Calculated properties

## hexagonal Y₃FeAlS₇ (P6₃, #173)
r2SCAN and HSE06 results
maximum e_33 over all directions: 0.97 C m⁻²
maximum longitudinal piezoelectric strain coefficient: 11.0 pC/N
largest shear component of the piezoelectric strain tensor: 11.2 pC/N
unsigned hydrostatic piezo coefficient d_h: 5.5 pC/N
longitudinal piezoelectric g constant maximised over direction: 73.9 mV m/N
max. thickness-mode k²: 5.8 %

## orthorhombic Co₃Pt₅ (Cmmm, #65), without spin polarization
DFT (PBEsol) results
DOS within ~0.4 eV of E_F: 2.005 states/eV per atom
ΔE vs. the FM-initialized calculation: 309.9 meV per Co atom

## non-crystalline SiC₀.₅₅₆N₀.₆₆₇ (2.381 g/cc)
r2SCAN+rVV10 results
remark: a learned potential made the glass; this method failed its lab check; its conductivities tend to be low
thermal conductivity at 100 K from Allen-Feldman theory: 0.442 W m⁻¹ K⁻¹
thermal conductivity at 150 K from Allen-Feldman theory: 0.696 W m⁻¹ K⁻¹
thermal conductivity at 200 K from Allen-Feldman theory: 0.882 W m⁻¹ K⁻¹
thermal conductivity at 250 K from Allen-Feldman theory: 1.01 W m⁻¹ K⁻¹
thermal conductivity at 400 K from Allen-Feldman theory: 1.23 W m⁻¹ K⁻¹
thermal conductivity at 500 K from Allen-Feldman theory: 1.30 W m⁻¹ K⁻¹

## La2MnPd3Sn4 (P-4m2)
r2SCAN meta-GGA results
density of states at the Fermi level: 0.40 per eV per atom

## tetragonal Cs₂CuMnCl₆ (P4/nmm, #129)
r2SCAN+U+rVV10 results
300 K effective density of valence-band states N_V: 4.1e+19 cm^-3
energy separation to the next valence band of the same spin: 0.42 eV
magnitude of the VBM offset between spin channels: 0.76 eV

## SrIn₂P₂ (0001) on a BaMg₂Sb₂ (0001) substrate
r2SCAN+rVV10 results
work of separation (WoS): 0.995 J m⁻²
shortest nearest-neighbor distance across the interface: 2.84 angstrom
potential step due to the interface dipole: 0.802 eV

## orthorhombic cuprous oxide (Cmcm, #63), positive charge carriers (holes)
r2SCAN with spin–orbit coupling results
remark: The undoped crystal's own electrons and holes change the coefficient by 10 μV/K or more up to 10¹⁸ per cm³ at 600 K and up to 10¹⁹ at 900 K, and the second set's often at heavier doping and lower temperature too. Those values, of which some even have their sign reversed, hang on the gap, and on giving electrons and holes the same relaxation time. r2SCAN usually makes a gap too narrow. HSE06 gives these bands a gap of 1.89 eV
maximum S²σ/τ at 300 K: 29 ×10¹⁰ W/(m K² s)
maximum S²σ/τ at 600 K: 61 ×10¹⁰ W/(m K² s)
maximum S²σ/τ at 900 K: 79 ×10¹⁰ W/(m K² s)

## orthorhombic Ca₃Ni₂Ga₉ (Immm, #71)
r2SCAN meta-GGA results
L*: 80
a* coordinate in CIELAB color space: 1
b* value: 2
C*: 3

## cubic Nb₁₂Ge₃Sb (Fm-3, #202), (211) surface plane
r2SCAN meta-GGA results
electron work function: 3.79 eV

## orthorhombic La₂Ni₂Ge (Immm, #71)
r2SCAN meta-GGA results
G-modulus: 25 GPa
Young's modulus: 68 GPa

## hexagonal Na₃LiB₄C₄ (P-6m2, #187)
r2SCAN meta-GGA results
volume per atom: 9.1 Å³/atom

## rhombohedral Li₈NpSe₆ (R-3, #148)
r2SCAN meta-GGA results
in-plane (ab) hole effective mass: 7.4 m_0
hole mass parallel to the c-axis: 4.2 m_0

## trigonal BaLaNi₂Bi₂ (P-3m1, #164)
WC results
remark: doubtful: it includes the strain energy of another functional's geometry
formation energy from the elements: -0.56 eV per atom

## 2H-MoTe2 (P63/mmc)
rVV10 results
theoretical widest DOS gap near the Fermi level E_F: 0.683 eV
theoretical E_gap (HOMO-LUMO): 0.683 eV
measured: band gap 1.0 eV (2H)

## Ca2HfS4 (Cmmm)
r2SCAN shifted to the HSE06 gap results
static index of refraction (electronic only): 2.27
ε_inf: 5.17
optical constant n at 589 nm: 2.41
Δn (long-wavelength limit): 0.159
birefringence at a wavelength of 589 nm: 0.228
energy at which direct absorption first reaches 1 per micrometre: 2.80 eV

## tetragonal Sr₂PtGa₇ (P-4m2, #115)
r2SCAN meta-GGA results
Sr 4d PDOS at E_F (states/eV/Sr atom): 0.30
Pt 5d PDOS at E_F (states/eV/Pt atom): 0.30
Ga 4s PDOS at E_F (states/eV/Ga atom): 0.057
Ga 4p PDOS at E_F (states/eV/Ga atom): 0.26

## orthorhombic lithium peroxide (Immm, #71), positive charge carriers (holes)
r2SCAN with spin–orbit coupling results
maximum S²σ/τ at 300 K: 7.8 ×10¹⁰ W/(m K² s)
maximum S²σ/τ at 600 K: 26 ×10¹⁰ W/(m K² s)
maximum S²σ/τ at 900 K: 48 ×10¹⁰ W/(m K² s)

## KBeInCl4 (P21/m)
r2SCAN+rVV10 shifted to the HSE06 gap results
static index of refraction (electronic only): 1.83
ε_inf: 3.36
optical constant n at 589 nm: 1.88
Δn (long-wavelength limit): 0.025
birefringence at a wavelength of 589 nm: 0.028
Abbe number V_d: 25

## monoclinic LiTaSe₃ (C2, #5)
r2SCAN meta-GGA results
E_above_hull: 0.0 meV/atom
atomization energy per atom: 4.44 eV per atom
ρ: 6.01 g/cm3
E_form (SOC): -1.018 eV per atom

## monoclinic C₅H₄O₂N₂ (P2₁, #4)
r2SCAN+rVV10 results
Bader partial charge averaged over C sites: 0.79 e
Bader partial charge averaged over H sites: 0.27 e
Bader partial charge averaged over O sites: -1.23 e
Bader partial charge averaged over N sites: -1.28 e

## Sc₄C₃ (110) on an AlSb (110) substrate
r2SCAN+rVV10 results
shortest nearest-neighbor distance across the interface: 1.93 angstrom

## rhombohedral LaIrCuZn (R3m, #160)
r2SCAN meta-GGA results
volume per atom: 19.9 Å³/atom

## Ga3AlP2As2 (Fmm2)
HSE06 hybrid DFT results
theoretical band gap: 1.92 eV

## monoclinic Li₂MnCl₆ (P2₁/c, #14)
r2SCAN+U shifted to the HSE06 gap results
theoretical absorption onset energy minus bandgap: 0.07 eV
energy at which direct absorption first reaches 10 per micrometre: 2.46 eV
optical absorption coefficient for vertical transitions at a wavelength of 589 nm: 0.00 per μm
ideal PCE at 0.5 μm absorber thickness (direct transitions only): 17.8 %